Calculated properties

PBEsol run on CdZnSe₂ (space group No. 160) finished: unit cell volume (hexagonal axes) = 302.7 Å³, number of formula units Z = 3
r²SCAN run on SnZnSSe (space group No. 10) finished: unit cell volume (Z = 2) = 172.7 Å³, volume per atom = 21.58 Å³
r²SCAN run on Cd6GeO8 (space group Fm-3m) finished: unit cell volume (60 atoms) = 794.4 Å³, volume per atom = 13.24 Å³
PET-OMat-S (machine-learned potential) run on Al₃GaAs₄ (space group No. 215) finished: unit cell volume = 188.9 Å³, number of formula units Z = 1
r²SCAN run on YNi2SiP (space group I4mm) finished: unit cell volume (Z = 2) = 142.7 Å³
r²SCAN run on Sc₂HfSi (space group No. 12) finished: unit cell volume (Z = 4) = 339.2 Å³
r²SCAN run on Ta₂NiH (space group No. 140) finished: unit cell volume = 194.9 Å³, number of formula units Z = 4
r²SCAN run on La₆OsO₁₂ (space group No. 148) finished: unit cell volume (hexagonal axes, 57 atoms) = 913.1 Å³
LDA run on Ir3Si2 (space group P-3m1) finished: unit cell volume (5 atoms) = 68.95 Å³, volume per atom = 13.79 Å³
r²SCAN run on Hg2ReF6 (space group C2/m) finished: unit cell volume (18 atoms) = 301.5 Å³
LAK run on SiGe (space group No. 51) finished: unit cell volume = 88.54 Å³, number of formula units Z = 2
r²SCAN run on Mg₂HfZr₂ (space group No. 139) finished: unit cell volume (Z = 2) = 226.9 Å³, volume per atom = 22.69 Å³
vdW-DF2 run on Ba₂PbGeO₆ (space group No. 4) finished: unit cell volume (Z = 2) = 396.6 Å³
r2SCAN+D3(BJ) run on C₂I₄O₂Pt₂ (space group No. 15) finished: unit cell volume = 1155 Å³, number of formula units Z = 4
PET-OMAD-S (machine-learned potential) run on PdInSn (space group No. 216) finished: unit cell volume = 260.1 Å³, number of atoms in the cell = 12
r²SCAN run on Cu3Zn2 (space group Fdd2) finished: unit cell volume = 491.6 Å³, number of formula units Z = 8